formula & symmetry & theory & remark & result \\
\hline
cubic Fr2LiMoF6 & Fm-3m, No. 225 & r2SCAN+U & - & magnetic moment per formula unit 3.0 μB \\
triclinic NaAuHfO3 & P-1, No. 2 & DFT (r2SCAN) & - & net magnetic moment per f.u. 0.00 Bohr magnetons \\
rhombohedral Ba2NiIrO6 & R-3m, No. 166 & DFT (r2SCAN) & the magnetic order is undecided & net magnetic moment 3.0 μB per formula unit \\
L12 PtFe3 & - & AM05 & - & total magnetic moment 8.56 μB per formula unit \\
orthorhombic SrNb2Se4 & Pbcn, No. 60 & r2SCAN+rVV10 & - & magnetic moment 0.00 μB per formula unit \\
tetragonal MnFe2Al3 & P4/mmm, No. 123 & DFT-PBEsol & - & magnetic moment per formula unit 3.18 μB \\
hexagonal NbReS4 & P-6m2, No. 187 & DFT (r2SCAN) & - & total magnetic moment per formula unit 0.47 μB \\
Dion–Jacobson CsLaTa2O7 & - & DFT (r2SCAN) & - & magnetic moment 0.00 μB per formula unit \\
tetragonal Ba2Ge2Te & I-42d, No. 122 & r2SCAN+rVV10 & - & magnetic moment 0.00 μB per formula unit \\
BAs & R3m & DFT (r2SCAN) & - & magnetic moment 0.00 μB per formula unit \\
tetragonal Ta4WSi3 & I4/mcm, No. 140 & DFT (r2SCAN) & - & net moment per formula unit 0.00 μB \\
Rb2W2O7 & P21/c & r2SCANh & - & magnetic moment 0.00 μB per formula unit \\
trigonal CeNiBr6 & P-31m, No. 162 & r2SCAN+U+rVV10 & - & magnetic moment 0.00 μB/formula unit \\
inverse spinel MgFe2O4 & Imma, No. 74 & r2SCAN+U+rVV10 & - & magnetic moment per formula unit 0.00 μB \\
tetragonal YFeB & P4/nmm, No. 129 & r2SCAN+rVV10 & - & net magnetic moment 1.65 μB per formula unit \\
orthorhombic K3BiMn2O6 & Fddd, No. 70 & DFT (r2SCAN) & - & magnetic moment 0.00 μB per formula unit \\
trigonal TiRh3Ga2 & P-3m1, No. 164 & DFT (r2SCAN) & - & magnetic moment 0.00 μB per formula unit \\
In2GeTeSe & P3m1 & r2SCAN+rVV10 & - & total magnetic moment per formula unit 0.00 μB \\
cubic Os2TaAl & Fm-3m, No. 225 & r2SCAN+rVV10 & - & net moment per formula unit 0.00 μB \\
hexagonal Li2BaCu2P2 & P6_3/mmc, No. 194 & hybrid DFT (HSE06) & - & net magnetic moment 0.00 μB/formula unit \\
triclinic PbS & P-1, No. 2 & r2SCAN+rVV10 & - & total magnetic moment 0.00 μB per formula unit \\
orthorhombic Zr5Mn4Ga & Pmmm, No. 47 & DFT (r2SCAN) & - & total spin moment 0.00 μB/formula unit \\
tetragonal SrBe11As2P6 & I-4m2, No. 119 & r2SCAN+rVV10 & - & total magnetic moment 0.00 μB/formula unit \\
monoclinic CaGa2O4 & P2/c, No. 13 & DFT (r2SCAN) & - & total magnetic moment 0.00 μB per formula unit \\